Calculated properties

Compound & Space group & System & Functional & Remark & Result \\
\hline
Hg3Na4CsF12 & No. 204 & - & DFT-r2SCAN & - & mean Bader charge (Cs) 0.92 e; mean Bader charge (Na) 0.90 e; mean Bader charge (Hg) 1.38 e; mean Bader charge (F) -0.72 e \\
Ni2PtFe2Mn & No. 99 & neutral missing Fe atom (next to 4 Fe, 4 Ni and 4 Pt), 54-atom cell, from the pure elements & DFT-PBEsol & not the ground state & formation energy 1.81 eV \\
Zn3Ir2Ba & No. 63 & - & DFT-r2SCAN & - & computed band gap with spin-orbit coupling 0.00 eV \\
Ir2Ca2Si & No. 15 & neutral missing Ir atom, Ir-rich & DFT-r2SCAN & - & unrelaxed formation energy 2.83 eV; change of net moment 0.0 μB \\
Pd14CrV & No. 123 & neutral missing Pd atom (site 2 of 5), 32-atom cell & PBEsol+DMFT & - & largest lasting moment of a d shell in the paramagnet 4.128 μB; largest instantaneous moment of a d shell 4.251 μB \\
LiKB2Br8 & No. 148 & - & r²SCAN+rVV10 & - & mean Bader charge (K) 0.88 e; mean Bader charge (Li) 0.92 e; mean Bader charge (B) 1.52 e; mean Bader charge (Br) -0.60 e \\
Sc2GeS & No. 166 & - & DFT-r2SCAN & - & unscreened plasma energy of free electrons 2.86 eV; least unscreened plasma energy over polarisations 2.51 eV; lowest plasmon 17.79 eV; sunlight absorbed by an opaque piece 55 %; daylight through a 10 nm film 33 %; width of hyperbolic range 0.00 eV \\
InAsS4 & No. 82 & - & HISS+SOC & - & elastic constant C13 18.07 GPa; elastic constant C33 33.39 GPa; elastic constant C44 17.70 GPa; Poisson's ratio (Hill average) 0.242; longitudinal speed of sound in a polycrystal 3.147 km/s; transverse speed of sound in a polycrystal 1.837 km/s \\
NiSi2 & Fm-3m & - & DFT-r2SCAN & - & highest mode slope 4.3 cm-1/GPa; highest mode Gruneisen parameter 2.14; least Gruneisen parameter of modes from 50 cm-1 2.09; bulk modulus 162 GPa \\
MnFe & C2/m & - & DFT-r2SCAN & - & nearest neighbours (Fe–Fe) 2.42 Å; nearest neighbours (Mn–Mn) 2.48 Å \\
LiK3Si4 & No. 62 & temperature: 300 & DFT-PBEsol & - & lattice thermal conductivity along c at 300 K by the Boltzmann equation in PBEsol 0.54 W/(m K) \\
ScRbO2 & No. 166 & at 300 K & DFT-r2SCAN & - & frequency below which heat is carried (50%) 89 cm-1; frequency below which heat is carried (90%) 269 cm-1 \\
AuAg4Pt & No. 12 & - & DFT-r2SCAN & - & plasma frequency 6.64 eV; rms Fermi velocity 10.5 ×10⁵ m/s; resistivity times mean free path 12.2 ×10⁻¹⁶ Ω m²; lowest plasma frequency 6.03 eV; highest plasma frequency 7.34 eV; resistivity times mean free path along best axis 10.1 ×10⁻¹⁶ Ω m² \\
Ba4PO & No. 10 & - & DFT-HSE06 & - & computed band gap 0.00 eV \\
RhCo2 & No. 12 & - & DFT-r2SCAN & - & formation energy -0.01 eV/atom \\
BiTlCl4 & No. 15 & - & r²SCAN + SOC & - & valence spin splitting 0.00 meV; valence spin splitting coefficient α 0.00 eV Å; conduction spin splitting 0.00 meV; conduction spin splitting coefficient α 0.00 eV Å \\
Y2NiPt2 & Immm & - & DFT-r2SCAN & - & formation energy -0.98 eV/atom \\
ZnCN2 & No. 166 & - & HSE06+BSE & - & binding energy of the lowest direct exciton 0.446 eV; refractive index at 589 nm with excitons 2.247 \\
YSiO & No. 166 & - & DFT-PBEsol & doubtful & mean electronic relative permittivity 10.69; long-wavelength refractive index (mean over directions) 3.269 \\
Ru2Fe4ZrSc2Sb3 & No. 139 & double counting: fixed, bands: r2scan, kelvin: 600 & r²SCAN+DMFT at 600 K with a fixed double counting, paramagnetic & - & paramagnet's gap by DMFT 0.0 eV; paramagnet's largest lasting local moment along one axis by DMFT 0.52 μB; largest instantaneous local moment along one axis by DMFT 1.67 μB \\
α-Si3N4 & No. 159 & - & DFT-r2SCAN & - & largest shear thickness coupling k2 0.1 %; largest clamped film e31f 0.10 C/m²; largest harvesting figure 0.2 GPa \\
NbZr2Si2 & No. 127 & (210) facet & DFT-r2SCAN & - & surface energy 2.50 J/m2 \\
MoO2Br2 & No. 25 & - & r²SCAN+rVV10 shifted to the HSE06 gap & - & computed onset above band gap 0.07 eV; onset of direct absorption at 10 per μm 1.58 eV; efficiency of an ideal solar cell 0.5 μm thick by direct absorption 29.7 % \\
ScY3O6 & No. 206 & Sc-on-Y antisite defect & r²SCAN with HSE06 band edges & - & zero phonon line (electron capture at charge +1) 4.61 eV; relaxation energy (electron capture at charge +1) 1.14 eV; mean phonon energy (electron capture at charge +1) 53 meV; lower bound on the Huang Rhys factor (electron capture at charge +1) 21.3; classical barrier to nonradiative capture (electron capture at charge +1) 2.64 eV; emission peak if radiative (electron capture at charge +1) 3.47 eV \\